1. Cr2KP2 (space group I4/mmm, #139): r²SCAN+rVV10 magnetization M 0.0 μ_B/atom
2. Cd3BaF8 (space group Pm-3m, #221): PET-OMAD-S (machine-learned potential) compression modulus 92 GPa
3. AlLaH6 (space group R-3m, #166): r²SCAN+rVV10 mass per unit volume 3.73 g cm⁻³, ΔE vs. competing phases -52 meV atom⁻¹, E_coh 3.19 eV/atom
4. ZnRh3 (space group I4/mmm, #139): r2SCAN magnetization M 0.0 μ_B/atom
5. IrCaRbH6 (space group P3m1, #156): r2SCAN optical dielectric constant 3.20, lowest zone-centre optical mode frequency 80 cm^-1, highest zone-centre phonon wavenumber with the longitudinal-optical (LO) correction 2063 cm^-1, mean polar phonon frequency 107 cm^-1
6. KTaO3 (space group Pm-3m): PBE (remark: doubtful) directional harmonic mean hole mass ⟨1/mh*⟩⁻¹ 1.450 mₑ
7. hafnium oxide (space group P42/nmc, #137): PBE average ε∞ 5.024, static refractive index n(0) averaged over directions 2.241, birefringence n∥ − n⊥ relative to the optic axis -0.119 [measured: HfO2 (phase not stated): electronic permittivity = 4 (refractive index squared), refractive index = 2.122 (at 589 nm)]
8. Mg2SnCl6 (space group P-31m): vdW-DF-cx atomic volume 26 Å^3/atom
9. NiCoSi2 (110) surface (space group Pmm2, #25), film 6.5 angstroms in thickness: LDA DOS within ~0.2 eV of EF 0.601 states/eV per atom, maximum local spin moment 0.001 Bohr magnetons
10. TlLiO2 (space group Pna21, #33): PBE mass per unit volume 7.12 g cm⁻³, ΔE vs. competing phases -23 meV atom⁻¹, E_coh 3.60 eV/atom
11. AgY2LiS4 (space group P2/m, #10): r2SCAN atomic volume 21 Å^3/atom
12. HfSiC2 (space group P3m1), +0.8% biaxial strain in the (0001) plane: revPBE calculated electronic band gap 1.4 eV
13. AlTc2Hf (space group Fm-3m, #225): linear response in PBEsol electron-phonon interaction constant λ 0.84
14. AlNaK2H5 (space group Cm, #8): r2SCAN ΔEf -0.3 eV/atom
15. V3Ba2Na2F12 (space group P-3, #147): r²SCAN+U mass per unit volume 4.17 g cm⁻³
16. lithium potassium molybdate (space group P213, #198): r2SCAN mass per unit volume 2.81 g cm⁻³, ΔE vs. competing phases -1 meV atom⁻¹, E_coh 5.08 eV/atom
17. TiAlMgGdO6 (space group Pc, #7): r²SCAN+U (remark: the magnetic order is undecided) largest site-resolved magnetic moment 6.84 Bohr magnetons, magnetisation μ0M 0.80 T, lowest energy among non-FM spin configurations, referenced to FM 0.0 meV per magnetic atom
18. Cu3Nb (space group Pm-3m, #221): PBEsol lowest zone-center optical phonon frequency (negative if imaginary) 89.03 cm^-1
19. ordered Cd0.5Zn0.5PS3 (space group C2, #5): r²SCAN+rVV10 largest principal effective mass of holes 5.407 mₑ, energy separation between the highest and second-highest valence bands at the VBM k-point 0.62 eV
20. LaPS (space group Pnma, #62): PBE mass per unit volume 4.92 g cm⁻³, ΔE vs. competing phases 92 meV atom⁻¹, E_coh 5.17 eV/atom
21. RbPb(CO3)F (space group P-6m2): r2SCAN magnetization M 0.0 μ_B/atom
22. Tl2CO3·H2O (space group P1, #1): r2SCAN atomic volume 15 Å^3/atom
23. ordered Mg0.5Zn0.5O (space group P-4m2, #115): PBEsol C13 119.2 GPa, C33 148.6 GPa, C44 69.51 GPa, isotropic Poisson ratio (VRH) 0.357, polycrystalline longitudinal elastic wave velocity vl 6.642 km s⁻¹, transverse sound velocity vt of the polycrystalline aggregate 3.136 km s⁻¹
24. Rh6TlAs4 (space group P-6m2): r2SCAN mass per unit volume 10.79 g cm⁻³, ΔE vs. competing phases 66 meV atom⁻¹, E_coh 4.62 eV/atom, density of states at the Fermi level 0.45 per eV per atom
25. MoCsTeO6 (space group C2, #5): r2SCAN mass per unit volume 5.13 g cm⁻³, ΔE vs. competing phases 22 meV atom⁻¹, E_coh 4.62 eV/atom
26. zinc silicate-II: r2SCAN mass per unit volume 4.67 g cm⁻³, ΔE vs. competing phases 15 meV atom⁻¹, E_coh 4.96 eV/atom [measured: Zn2SiO4 (willemite, R-3): density = 4 g/cm³ (specific gravity of mineral)]
27. CuKRbP (space group P21/m, #11): HSE06 calculated minimum direct band gap 1.85 eV
28. RbBrClF (space group Cm, #8): HSE06 calculated electronic band gap 4.2 eV
29. TiWO4 (space group C2/m): r2SCAN ΔEf -2.7 eV/atom
30. NiBa2Si (space group P-6m2, #187): r2SCAN atomic volume 30 Å^3/atom
31. 10-nm-thick Al4Ga14In18N36 containing Li–O pairs: VASP (PBE+U) defect level (VBM = 0) 0.7538 eV, barrier to non-radiative electron capture 0.0959 eV, log10 of the nonradiative SRH lifetime -8.61 s
32. gallium arsenide: PBEsol on HSE06 bands + SOC isotropic average of the electron mobility at T = 300 K 9098 cm2/V·s, mean electron mobility in the plane of strain at 300 K 9098 cm2/V·s, electron mobility μe normal to the strain plane at 300 K 9098 cm2/V·s, μh (300 K, directional average) 402.4 cm2/V·s, in-plane averaged hole mobility μh (strained plane, T = 300 K) 402.4 cm2/V·s, μh (300 K, perpendicular to the strained plane) 402.4 cm2/V·s [measured: electron mobility = 8500 cm²/(V s) (cubic, 300 K), hole mobility = 400 cm²/(V s) (low field)]